| Formula | Symmetry | Method | Result | lab value |
|---|---|---|---|---|
| Sr5Ge2P6 | Pbam | r²SCAN+rVV10 | electron mass (along c) 0.13 m_e; electron mass (along b) 0.47 m_e; electron mass (along a) 0.54 m_e | - |
| Cs2SnF4 | Cmcm | DFT-r2SCAN | electron mass (along c) 0.24 m_e; electron mass (along b) 4.7 m_e; electron mass (along a) 6.8 m_e | - |
| RbNaZrBr6 | P-31c | r²SCAN+rVV10 | electron mass (in the ab plane) 9.1 m_e; electron mass (along c) 9.5 m_e | - |
| C6H18N2O6S2Zn | C2/c | r²SCAN+rVV10 | electron mass (at 2° from a) 2.0 m_e; electron mass (along b) 8.3 m_e; electron mass (at 2° from the normal to the ab plane) 12 m_e | - |
| Rb7H5S | Cmcm | r²SCAN+rVV10 | electron mass (along a) 1.2 m_e; electron mass (along c) 2.2 m_e; electron mass (along b) 3.2 m_e | - |
| CsIrHF6 | P1 | DFT-r2SCAN | electron mass (at 7° from c) 30 m_e | - |
| BeAs2 | C2/c | DFT-r2SCAN | electron mass (at 17° from the normal to the bc plane) 0.30 m_e; electron mass (at 17° from c) 0.42 m_e; electron mass (along b) 0.60 m_e | - |
| C9H11N3O2S | P-1 | r²SCAN+rVV10 | electron mass (at 11° from [11−1]) 1.4 m_e; electron mass (at 4° from [1−1−1]) 2.2 m_e; electron mass (at 25° from a) 4.0 m_e | - |
| KCoMnCl6 | P1 | r²SCAN+U+rVV10 | electron mass (along [1−10]) 4.8 m_e; electron mass (at 20° from [111]) 28 m_e | - |
| BaSr2PbBr8 | Pmmm | r²SCAN+rVV10 | electron mass (along a) 0.75 m_e; electron mass (along b) 1.1 m_e; electron mass (along c) 14 m_e | - |
| SiO2 | Cmcm | DFT-r2SCAN | electron mass (along c) 0.59 m_e; electron mass (along b) 0.66 m_e; electron mass (along a) 0.68 m_e | SiO2 (amorphous): electron mass = 0.5 m_e (film, tunnelling effective mass, thermally grown thin oxide, Fowler-Nordheim tunnelling) |
| CrSbS3 | P2_1/m | r²SCAN+rVV10 | electron mass (at 13° from a) 0.62 m_e; electron mass (along b) 0.76 m_e; electron mass (at 13° from the normal to the ab plane) 0.99 m_e | - |
| Na2CoSe2 | Ibam | DFT-r2SCAN | electron mass (along c) 3.7 m_e; electron mass (along a) 4.7 m_e; electron mass (along b) 32 m_e | - |
| BaSn(OH)6 | P2_1/c | DFT-r2SCAN | electron mass (at 2° from c) 0.46 m_e; electron mass (at 2° from the normal to the bc plane) 0.48 m_e; electron mass (along b) 0.48 m_e | - |
| CsSr2PuCl8 | Pmmm | r²SCAN+rVV10 | electron mass (along b) 29 m_e; electron mass (along a) 35 m_e | - |
| CdS | P6_3mc | r²SCAN+rVV10 | electron mass (in the ab plane) 0.16 m_e; electron mass (along c) 0.16 m_e | CdS (wurtzite, P63mc): electron mass = 0.205 m_e (in the basal plane), electron mass = 0.205 m_e (along c) |
| KSb2O4H2Te2 | R-3 | DFT-r2SCAN | electron mass (in the ab plane) 0.64 m_e; electron mass (along c) 0.76 m_e | - |
| C18H20MnN4O8 | P-1 | r²SCAN+rVV10 | electron mass (at 3° from b) 1.8 m_e; electron mass (at 18° from [10−1]) 7.2 m_e; electron mass (at 29° from a) 28 m_e | - |
| LiLa2RuO6 | P2_1/c | DFT-r2SCAN | electron mass (at 24° from [101]) 1.9 m_e; electron mass (along b) 4.0 m_e; electron mass (at 11° from [10−1]) 5.2 m_e | - |
| C17H15N3S2 | P-1 | r²SCAN+rVV10 | electron mass (at 16° from the normal to the ac plane) 2.3 m_e; electron mass (at 20° from a) 8.4 m_e; electron mass (at 16° from the normal to the ab plane) 22 m_e | - |
| CsTlPaCl6 | P-31c | r²SCAN+rVV10 | electron mass (in the ab plane) 13 m_e; electron mass (along c) 5.2 m_e | - |
| ordered Rb0.5K0.5MgSb | P4mm | r²SCAN+rVV10 | electron mass (in the ab plane) 0.22 m_e; electron mass (along c) 1.4 m_e | - |
| TlCuBr5 | C2/c | r²SCAN+rVV10 | electron mass (along c) 0.19 m_e; electron mass (along b) 1.2 m_e; electron mass (normal to the bc plane) 5.1 m_e | - |
| KH4Cl5 | I41/a | DFT-r2SCAN | electron mass (in the ab plane) 0.50 m_e; electron mass (along c) 0.54 m_e | - |